Simulation summary

MACE-MPA-0 (a learned potential that was trained on PBE), at its own relaxed structure and not DFT's run on Heusler SnCuRh₂ finished: cell volume = 240.8 Å³, number of formula units Z = 4
vdW-DF2 run on Ra₂Rb₂SO₂ in C2/m finished: cell volume (14 atoms) = 483.3 Å³, volume per atom = 34.52 Å³
PW91 run on Tl in P63/mmc (remark: doubtful: the k-mesh, or the interpolation on it, may be too coarse) finished: cell volume (2 atoms) = 61.82 Å³
LC-ωPBE+SOC run on BiAgSrBa in F4̄3m finished: cell volume (16 atoms) = 551.9 Å³
DFT (PBEsol) run on RuNiSi₄ in P4/mmm finished: cell volume (Z = 1) = 83.21 Å³
SevenNet-l3i5+D3(BJ) (machine-learned potential) run on Ga₄TeSe₂S in P3m1 finished: cell volume = 203.4 Å³, number of formula units Z = 1
DFT (PBEsol) run on Cu4Si in I4/m finished: cell volume (Z = 2) = 114.5 Å³, volume per atom = 11.45 Å³
DFT (PBEsol) run on Cu₃AsS₃Se in Aem2 finished: cell volume = 593.4 Å³, number of atoms in the cell = 32
TPSS run on CaSrBa₂Te₄ in P2/m finished: cell volume = 315.9 Å³, number of atoms in the cell = 8, volume per atom = 39.48 Å³
vdW-DF2 run on Ga₆Cs in Pm3̄m finished: cell volume = 257.0 Å³, number of formula units Z = 1
PET-OMat-S (machine-learned potential) run on AlGa₅P₂As₄ in Cm finished: cell volume (24 atoms) = 545.7 Å³, volume per atom = 22.74 Å³
PET-OMAD-S (machine-learned potential) run on Mg2GeO4 in Fd-3m finished: cell volume = 565.6 Å³, number of formula units Z = 8
r2SCAN meta-GGA run on IrS₂Br in R3̄m finished: cell volume (hexagonal axes, Z = 3) = 247.6 Å³, volume per atom = 20.63 Å³
r2SCAN meta-GGA run on wurtzite ZnPo finished: cell volume = 126.7 Å³, number of formula units Z = 2
r2SCAN meta-GGA run on Cd3N2 in P63/mmc finished: cell volume = 163.3 Å³, number of atoms in the cell = 10
EAM (force field) run on Ni₂PtFe in Pmmm finished: cell volume = 46.15 Å³, number of formula units Z = 1
r2SCAN+SOC run on In2ZrF6 in C2/m finished: cell volume (18 atoms) = 348.2 Å³
r2SCAN meta-GGA run on Cu₃CoFe₄B₄ in Amm2 finished: cell volume (Z = 2) = 219.7 Å³, volume per atom = 9.152 Å³
rev-vdW-DF2 run on rhombohedral LaOF in R3̄m finished: cell volume (hexagonal axes, Z = 6) = 290.5 Å³
DFT (PBE) run on NaRb₅Se₃ in P6̄2m finished: cell volume = 383.9 Å³, number of formula units Z = 1
r2SCAN meta-GGA run on NaTiO(PO4) in Pna21 finished: cell volume (64 atoms) = 834.6 Å³, volume per atom = 13.04 Å³
PBE+D3(BJ) run on Al3B5N8 in P3m1 finished: cell volume = 155.7 Å³, number of formula units Z = 1
r2SCAN meta-GGA run on AlKFr₂Cl₆ in Fm3̄m finished: cell volume = 1224 Å³, number of formula units Z = 4
r2SCAN meta-GGA run on BaRhO2 in Cmcm finished: cell volume (16 atoms) = 269.8 Å³